First-principles data

When Rb3Mn4CuP4 in Amm2 is calculated with r2SCAN, the unit cell volume (24 atoms) is 529.2 Å³ and the volume per atom is 22.05 Å³.

When InGaSe2 in R3m is calculated with PBEsol+D3(BJ), the unit cell volume (hexagonal axes) is 299.8 Å³ and the number of formula units Z is 3.

When Ge2SiC2 in R3m is calculated with LDA, the unit cell volume (hexagonal axes, 30 atoms) is 380.5 Å³.

We ran PBEsol on W6PtAl in Pm-3 and found that its unit cell volume (8 atoms) is 123.1 Å³.

When GaInP2 in P3m1 is calculated with GFN1-xTB (tight binding), the unit cell volume is 96.45 Å³ and the number of formula units Z is 1.

When rhombohedral antimony triselenide is calculated with rev-vdW-DF2, the unit cell volume (hexagonal axes) is 405.7 Å³ and the number of formula units Z is 3.

We ran r2SCAN on CdPbPAs in I212121 and found that its unit cell volume (16 atoms) is 456.2 Å³ and its volume per atom is 28.51 Å³.

We ran MACE-MPA-0 (machine-learned potential) on HfW2Ta3N6 in Pmm2 and found that its unit cell volume is 131.3 Å³ and its number of atoms in the cell is 12.

When InGaAsSb in Pmm2 is calculated with PET-MAD-S 1.6 (machine-learned potential), the unit cell volume is 114.5 Å³, the number of atoms in the cell is 4 and the volume per atom is 28.61 Å³.

When AgCuNi2F8 in Cmmm is calculated with r²SCAN+U, the unit cell volume (Z = 2) is 288.5 Å³.

When SrVRh2 in P4/mmm is calculated with r2SCAN, the unit cell volume (Z = 1) is 70.96 Å³.

We ran PET-OMat-S (machine-learned potential) on HfCuGe in P63/mmc and found that its unit cell volume (6 atoms) is 97.33 Å³ and its volume per atom is 16.22 Å³.